{"compound": "HfW2O8", "space_group": "P-3m1", "method": "r²SCAN+rVV10", "remark": "doubtful: it relaxed to a cell whose proportions differ from the given one's by over 8%", "cell volume V (11 atoms) [Å³]": 169.1, "volume per atom [Å³]": 15.38}
{"compound": "ordered Cd0.5Hg0.25Zn0.25Se", "space_group": "#46", "method": "r²SCAN", "cell volume V [Å³]": 878.1, "number of atoms in the cell": 32, "volume per atom [Å³]": 27.44}
{"compound": "SrHfO3", "space_group": "P63/mmc", "method": "GGA-PBEsol", "cell volume V [Å³]": 431.3, "number of atoms in the cell": 30, "volume per atom [Å³]": 14.38}
{"compound": "Bi3 Cs12 Sb1", "space_group": "#221", "method": "PET-OMAD-S+D3(BJ) (machine-learned potential)", "cell volume V (Z = 1) [Å³]": 690.1, "volume per atom [Å³]": 43.13}
{"compound": "Pb3SnS4", "space_group": "P4/mmm", "method": "GGA-PBE", "cell volume V (8 atoms) [Å³]": 212.9, "volume per atom [Å³]": 26.61}
{"compound": "SnSi3C2Ge2", "space_group": "Cm", "method": "GFN1-xTB (tight binding)", "cell volume V [Å³]": 256.9, "number of atoms in the cell": 16}
{"compound": "TbH3", "space_group": "P213", "method": "r²SCAN", "cell volume V (Z = 4) [Å³]": 142.1}
{"compound": "LuScMn2Fe2C4", "space_group": "C2", "method": "HSE06", "cell volume V (Z = 2) [Å³]": 209.5}
{"compound": "WMo3", "space_group": "P2/m", "method": "GGA-PBEsol", "cell volume V [Å³]": 61.57, "number of formula units Z": 1, "volume per atom [Å³]": 15.39}
{"compound": "C2H6Zn", "space_group": "#14", "method": "r²SCAN+D4", "cell volume V (Z = 2) [Å³]": 165.9, "volume per atom [Å³]": 9.218}
{"compound": "Ir1 Ni1 Si1", "space_group": "#216", "method": "LDA", "cell volume V [Å³]": 161.8, "number of atoms in the cell": 12}
{"compound": "Cu3 S2 Te2 V1", "space_group": "#35", "method": "r²SCAN", "cell volume V (16 atoms) [Å³]": 359.4}
{"compound": "Bi1 H6 Sc1", "space_group": "#225", "method": "PET-OMAD-S (machine-learned potential)", "cell volume V (32 atoms) [Å³]": 535.1}
{"compound": "La1 Pb3", "space_group": "#221", "method": "GGA-PBEsol", "cell volume V [Å³]": 116.3, "number of atoms in the cell": 4}
{"compound": "Ag2 Au1 In6 Ni3 Pd3", "space_group": "#146", "method": "r²SCAN", "cell volume V (hexagonal axes, 45 atoms) [Å³]": 811.7, "volume per atom [Å³]": 18.04}
{"compound": "C2 K2 Pd1", "space_group": "#164", "method": "GGA-PBEsol", "cell volume V [Å³]": 117.3, "number of atoms in the cell": 5, "volume per atom [Å³]": 23.46}
{"compound": "Al1 Pd1 Zn2", "space_group": "#216", "method": "r²SCAN", "cell volume V [Å³]": 227.2, "number of atoms in the cell": 16}
{"compound": "Ni3 Pb1 S2 Sn1", "space_group": "#166", "method": "GGA-PBE", "cell volume V (hexagonal axes, 21 atoms) [Å³]": 370.6}
{"compound": "W7Ta", "space_group": "P-4m2", "method": "rVV10", "cell volume V [Å³]": 136.1, "number of atoms in the cell": 8}
{"compound": "Cs1 Ga11 Sb12", "space_group": "#5", "method": "r²SCAN+rVV10", "cell volume V (96 atoms) [Å³]": 2866}
{"compound": "ZrO2", "space_group": "P42/nmc", "method": "r²SCAN+rVV10", "cell volume V [Å³]": 67.24, "number of atoms in the cell": 6, "volume per atom [Å³]": 11.21}
{"compound": "InGaSb2", "space_group": "P3m1", "method": "SevenNet-l3i5 (machine-learned potential)", "cell volume V [Å³]": 132.9, "number of atoms in the cell": 4}
{"compound": "cadmoselite (cadmium(II) selenide)", "method": "CHGNet 0.3.0 (machine-learned potential)", "cell volume V [Å³]": 119.8, "number of formula units Z": 2}
{"compound": "Ba2 Mg2 Pt1 Zn5", "space_group": "#99", "method": "r²SCAN", "cell volume V [Å³]": 235.5, "number of atoms in the cell": 10}